DFT results

Compound, Space group, Theory, Remark, E_f [eV/atom], experiment
HfBr4, "P2/c, no. 13", MACE-MPA-0+D3(BJ) (machine-learned potential), -, -1.74, HfBr4 (Pa-3): formation enthalpy -767.3 kJ/mol (298.15 K)
double perovskite Ca2FeReO6, -, DFT-r2SCAN, -, -2.42, -
Y4SbS2, "Cmcm, no. 63", DFT-r2SCAN, -, -1.71, -
theta-Ni2Si, P63/mmc, RPA@PBEsol, doubtful: it includes the strain energy of another functional's geometry, -0.40, "Ni2Si (δ, orthorhombic, Pnma): formation enthalpy -33.6 kcal/mol"
ZnCr2Se4, Fd-3m, DFT-r2SCAN, -, -0.87, -
CaYMgGa, "F-43m, no. 216", DFT-r2SCAN, -, -0.32, -
YAgP2, P4/nmm, DFT-r2SCAN, -, -0.82, -
Nb5Mo4Cr, "P4/mmm, no. 123", DFT-r2SCAN, -, -0.06, -